At the r2SCAN meta-GGA level, Ge2MgNi3 (space group #194) shows a formation energy of -0.3 eV/atom.
At the r2SCAN meta-GGA level, Li2MgSe4Te (space group #74) shows an electron mass (along b) of 0.15 m_e, an electron mass (along c) of 0.30 m_e and an electron mass (along a) of 0.39 m_e.